hexagonal Yb2Ni12P7 in No. 174 | RPBE | magnetic moment 0.00 Bohr magnetons per atom